DFT-PBEsol run on Pb6HfO8 [Fm-3m] finished: unit cell volume = 1063 Å³, number of formula units Z = 4, volume per atom = 17.72 Å³
PET-OMat-S (machine-learned potential) run on scheelite HfGeO4 finished: unit cell volume (24 atoms) = 253.1 Å³, volume per atom = 10.55 Å³
DFT-r2SCAN run on In2RhIrFe2Hf2 [No. 115] finished: unit cell volume = 126.8 Å³, number of atoms in the cell = 8
DFT-PBEsol run on TiHf3O8 [No. 71] finished: unit cell volume (24 atoms) = 284.2 Å³
r2SCAN+rVV10 run on ZnPbLi2S4 [No. 82] finished: unit cell volume = 345.8 Å³, number of formula units Z = 2
DFT-HSE06 run on Al2SbP [I-42d] finished: unit cell volume = 825.0 Å³, number of formula units Z = 8
MACE-MPA-0 (machine-learned potential) run on ZrTiSi4 [Pm] finished: unit cell volume = 93.13 Å³, number of atoms in the cell = 6, volume per atom = 15.52 Å³
DFT-r2SCAN run on Mg9Si5 [No. 176] finished: unit cell volume (28 atoms) = 542.6 Å³
SevenNet-0 (machine-learned potential) run on Sn6Ge8Si5C [No. 6] finished: unit cell volume = 492.0 Å³, number of atoms in the cell = 20
EAM (force field) run on gamma-CuTi finished: unit cell volume = 59.38 Å³, number of atoms in the cell = 4
DFT-PBEsol run on GaCdZr4 [No. 97] finished: unit cell volume = 248.3 Å³, number of atoms in the cell = 12, volume per atom = 20.69 Å³
Stillinger-Weber (force field) run on ZnTe [No. 186] finished: unit cell volume = 227.1 Å³, number of formula units Z = 4
DFT-r2SCAN run on MgSe [No. 215] finished: unit cell volume = 231.6 Å³, number of atoms in the cell = 8
r2SCAN+rVV10 run on K2CeTbTe4 [P2/m] finished: unit cell volume = 291.0 Å³, number of formula units Z = 1
optB88-vdW run on Au2ClBr [No. 156] finished: unit cell volume (4 atoms) = 102.8 Å³, volume per atom = 25.69 Å³
DFT-PBEsol run on CdZn4S3Te2 [Imm2] finished: unit cell volume (20 atoms) = 471.1 Å³